## InMg₂CuSe₄ (Cm), calculated at 300 K
r2SCAN+rVV10 results
intragranular κ_lat along the a axis (grain size 100 nm): 2.0 W/(m·K)
phonon thermal conductivity in the b direction inside one 100 nm grain: 3.0 W/(m·K)
κ_L ∥ c (within one 100 nm grain): 2.2 W/(m·K)

## MgFe3Cr8O16 (P-4m2), at 600 K
r2SCAN+U results
intragranular κ_lat along the a axis (grain size 100 nm): 5.0 W/(m·K)
phonon thermal conductivity in the b direction inside one 100 nm grain: 5.0 W/(m·K)
κ_L ∥ c (within one 100 nm grain): 4.9 W/(m·K)

## wurtzite aluminum monophosphide (P6₃mc), calculated at 300 K
DFT-r2SCAN results
intragranular κ_lat along the a axis (grain size 100 nm): 33 W/(m·K)
phonon thermal conductivity in the b direction inside one 100 nm grain: 33 W/(m·K)
κ_L ∥ c (within one 100 nm grain): 33 W/(m·K)

## LaSbO₄ (lanthanum orthoantimonate) (C2/c), calculated at 600 K
DFT-r2SCAN results
intragranular κ_lat along the a axis (grain size 100 nm): 3.4 W/(m·K)
phonon thermal conductivity in the b direction inside one 100 nm grain: 2.5 W/(m·K)
κ_L ∥ c (within one 100 nm grain): 3.4 W/(m·K)

## ScTaO₄ (scandium orthotantalate) (P2₁/c), calculated at 600 K
DFT-r2SCAN results
intragranular κ_lat along the a axis (grain size 100 nm): 3.0 W/(m·K)
phonon thermal conductivity in the b direction inside one 100 nm grain: 3.5 W/(m·K)
κ_L ∥ c (within one 100 nm grain): 4.6 W/(m·K)

## Sc₄Zr₃O₁₂ (scandium zirconate) (P-1), calculated at 300 K
DFT-r2SCAN results
intragranular κ_lat along the a axis (grain size 100 nm): 2.5 W/(m·K)
phonon thermal conductivity in the b direction inside one 100 nm grain: 2.7 W/(m·K)
κ_L ∥ c (within one 100 nm grain): 2.6 W/(m·K)

## K₂ZrI₆O₁₈ (R-3), calculated at 600 K
DFT-r2SCAN results
intragranular κ_lat along the a axis (grain size 100 nm): 0.90 W/(m·K)
phonon thermal conductivity in the b direction inside one 100 nm grain: 0.90 W/(m·K)
κ_L ∥ c (within one 100 nm grain): 0.85 W/(m·K)

## CaSiP₂ (P4₁2₁2), calculated at 300 K
DFT-r2SCAN results
intragranular κ_lat along the a axis (grain size 100 nm): 1.7 W/(m·K)
phonon thermal conductivity in the b direction inside one 100 nm grain: 1.7 W/(m·K)
κ_L ∥ c (within one 100 nm grain): 1.2 W/(m·K)

## CrAgO₂F₂ (P2₁/m), calculated at 300 K
r2SCAN+U results
intragranular κ_lat along the a axis (grain size 100 nm): 1.4 W/(m·K)
phonon thermal conductivity in the b direction inside one 100 nm grain: 2.7 W/(m·K)
κ_L ∥ c (within one 100 nm grain): 1.8 W/(m·K)

## Y2HfS5 (Pnma), at 300 K
DFT-r2SCAN results
intragranular κ_lat along the a axis (grain size 100 nm): 1.8 W/(m·K)
phonon thermal conductivity in the b direction inside one 100 nm grain: 2.6 W/(m·K)
κ_L ∥ c (within one 100 nm grain): 2.4 W/(m·K)

## SrVO3Cl (Pnma), at 300 K
DFT-r2SCAN results
intragranular κ_lat along the a axis (grain size 100 nm): 1.2 W/(m·K)
phonon thermal conductivity in the b direction inside one 100 nm grain: 4.1 W/(m·K)
κ_L ∥ c (within one 100 nm grain): 1.3 W/(m·K)

## alpha-Sr₂CuB₂O₆, calculated at 600 K
DFT-r2SCAN results
intragranular κ_lat along the a axis (grain size 100 nm): 1.3 W/(m·K)
phonon thermal conductivity in the b direction inside one 100 nm grain: 1.8 W/(m·K)
κ_L ∥ c (within one 100 nm grain): 1.7 W/(m·K)